DFT results

We ran r2SCAN+rVV10 on CuInSiTe4 (I-4) and found that its rms vibrational amplitude of copper in the c direction at 298 K is 0.130 Å, its root mean square atomic displacement (Cu, ⊥ c, 298 K) is 0.136 Å, its rms vibrational amplitude of indium in the c direction at 298 K is 0.125 Å, its root mean square atomic displacement (In, ⊥ c, 298 K) is 0.117 Å, its rms vibrational amplitude of silicon in the c direction at 298 K is 0.103 Å and its root mean square atomic displacement (Si, ⊥ c, 298 K) is 0.118 Å.
When MgZrN2 (Pnma) is calculated with r2SCAN meta-GGA, the r.m.s. amplitude of vibration of magnesium parallel to the a axis at 298 K is 0.076 Å, the RMS atomic displacement (Mg, b axis, 298 K) is 0.068 Å, the rms vibrational amplitude of magnesium in the c direction at 298 K is 0.075 Å, the r.m.s. amplitude of vibration of zirconium parallel to the a axis at 298 K is 0.059 Å, the RMS atomic displacement (Zr, b axis, 298 K) is 0.057 Å and the rms vibrational amplitude of zirconium in the c direction at 298 K is 0.061 Å.